Computed values

Within DFT (PBEsol), Pt2WCr [C2/m] is found to have a cell volume V of 114.5 Å³, a number of formula units Z of 2 and a volume per atom of 14.31 Å³.